Computed values

formula & space group & functional & remark & result \\
\hline
WMo & No. 227 & r2SCAN & - & net magnetic moment 0.00 μB per formula unit \\
NaH₂AsO₄·H₂O & No. 11 & r2SCAN+rVV10 & - & magnetic moment 0.00 μB/formula unit \\
L12 VPd₃ & - & OFR2 & other calculations of this phase find no net moment & total spin moment 1.30 μB per formula unit \\
Ba2RuNbO6 & P4/mmm & PBE & another spin order may be lower & net moment per formula unit 1.28 μB \\
Sc₈V₇O₂₈(NO₄) & No. 121 & HSE06 & - & magnetic moment 0.00 μB/formula unit \\
Mn₁₃O₁₆(PO₄)₂ & No. 98 & r2SCAN+U & - & magnetic moment 53.00 μB per formula unit \\
alpha-NaHg & - & r2SCAN & - & net moment per formula unit 0.00 μB \\
Na₁₅BaIn₄O₉F₁₁ & No. 8 & r2SCAN & - & magnetic moment per formula unit 0.00 μB \\
CaFeB₄ & No. 65 & r2SCAN & - & magnetic moment per formula unit 0.00 μB \\
InGaTeO₆ & No. 150 & r2SCAN+rVV10 & - & total magnetic moment 0.00 μB per formula unit \\
KIrMnAs2 & I-4m2 & PBE & other calculations of this phase find no net moment & magnetic moment 1.93 μB per formula unit \\
zinc metasilicate & No. 60 & r2SCAN & - & net magnetic moment 0.00 μB/formula unit \\